r2SCAN run on largely disordered Lu3Nb in contact with amorphous HfO2, interfacial oxygen 7 nm⁻² (remark: a learned potential made the glass; this method failed its lab check) finished: effective work function = 3.364 eV
r2SCAN run on RhNiSrGe2 (P4/nmm, #129) finished: colour CIELAB (L*) = 78, colour CIELAB (a*) = 2, colour CIELAB (b*) = 8, colour CIELAB (C*) = 9
MACE-MPA-0 (machine-learned potential) run on ZnCoTi (Cmcm, #63) finished: bulk modulus = 154 GPa
r2SCAN run on Sn3InAg4Sr2 (P-4m2, #115) finished: states at the Fermi level per eV per atom of its element (Sr 4d) = 0.42, states at the Fermi level per eV per atom of its element (Ag 4d) = 0.078, states at the Fermi level per eV per atom of its element (In 5s) = 0.093, states at the Fermi level per eV per atom of its element (In 5p) = 0.48, states at the Fermi level per eV per atom of its element (Sn 5s) = 0.039, states at the Fermi level per eV per atom of its element (Sn 5p) = 0.65
r2SCAN run on Zn9Ag2Y3 (Immm, #71) finished: energy of formation = -0.36 eV/atom
r2SCAN with HSE06 band edges run on Pt3Ga contact to Si(110) (remark: this method failed its lab check) finished: electron barrier = 0.47 eV, hole barrier = 0.65 eV
r2SCAN run on Y4La (I4/m, #87) finished: interband ε2 (3 eV) = 9.7, interband ε2 (5 eV) = 2.9
r2SCAN run on Y3Cu2Al9 (Immm) finished: nearest neighbours (Cu–Al) = 2.48 Å, nearest neighbours (Al–Al) = 2.62 Å, nearest neighbours (Y–Cu) = 3.09 Å, nearest neighbours (Y–Al) = 3.10 Å
r2SCAN+U shifted to the HSE06 gap run on GaCrAsO6 (P42nm) finished: calculated onset above band gap = 0.04 eV, onset of direct absorption at 10 per μm = 2.25 eV, direct absorption at 589 nm = 3.1 per μm, efficiency of an ideal solar cell 0.5 μm thick by direct absorption = 23.3 %
PBEsol run on Na2BeSiSe4 (I-4, #82) (remark: doubtful: the cell is unstable against strain in DFT) finished: elastic constant C11 = 75.41 GPa, elastic constant C12 = 26.19 GPa, elastic constant C13 = 28.64 GPa, elastic constant C33 = 30.80 GPa, elastic constant C44 = 20.80 GPa
r2SCAN+rVV10 run on Sc2LaNa3Te6 (C2/m, #12) finished: electrons per atom (filled shells, La 5d) = 1.9, electrons per atom (filled shells, La 4f) = 0.2, band centre from the valence band top (filled shells, La 4f) = -1.15 eV, electrons per atom (filled shells, Sc 3d) = 1.6, electrons per atom (filled shells, Te 5s) = 1.8, band centre from the valence band top (filled shells, Te 5s) = -10.30 eV
HSE06 run on AgBSe2 (P21, #4) finished: calculated least direct gap = 1.73 eV, calculated band gap with spin-orbit coupling = 1.68 eV
r2SCAN + spin-orbit coupling run on HfLa2N2S2 (I4/mmm, #139), holes (remark: The undoped crystal's own electrons and holes change the coefficient by 10 μV/K or more up to 10¹⁸ per cm³ at 900 K, and the second set's often at heavier doping and lower temperature too. Those values hang on the gap, and on giving electrons and holes the same relaxation time. r2SCAN usually makes a gap too narrow. HSE06 gives these bands a gap of 1.62 eV) finished: Seebeck coefficient at 600 K (doping 1e+18 per cm³) = 529 μV/K, Seebeck coefficient at 600 K (doping 1e+19 per cm³) = 333 μV/K, Seebeck coefficient at 600 K (doping 1e+20 per cm³) = 150 μV/K, Seebeck coefficient at 600 K (doping 1e+21 per cm³) = 55 μV/K
r2SCAN run on Cr3Si (Pm-3n), (210) surface finished: work function = 4.48 eV; vs observed: Cr3Si (phase not stated): work function 3.23 eV (1400 K, thermionic emission)
Boltzmann equation in r2SCAN run on spinel Sc2ZnS4 finished: share of the lattice thermal conductivity that is tunnelling between modes at 300 K by the Boltzmann equation in r2SCAN = 3.73 %, ratio of the best direction's lattice thermal conductivity to the worst's at 300 K by the Boltzmann equation in r2SCAN = 1.00, lattice thermal conductivity in its worst direction at 300 K by the Boltzmann equation in r2SCAN = 9.07 W/(m K), mean width of the phonons, as a share of their frequency, at 300 K by the Boltzmann equation in r2SCAN = 1.53 %, mean lattice thermal conductivity in r2SCAN at 300 K = 9.1 W/(m K)
r2SCAN run on ReMoS2Te2 (Imm2, #44), +1.6% equibiaxial strain in (001), other strain components zero finished: mean distance to the nearest neighbour = 2.503 Å, shortest distance from Te to its first shell of neighbours = 2.810 Å, longest distance from Te to its first shell of neighbours = 2.933 Å